Within r2SCAN+U, HfMnSr₂O₆ (I4/m) is found to have a net moment of 0.0 μB/atom.